First-principles data

Within DFT (PBEsol), MgNaAs (P4/nmm) (temperature: 300) is found to have a PBEsol phonon thermal conductivity in the c direction at room temperature from the Boltzmann transport equation of 1.45 W/(m K).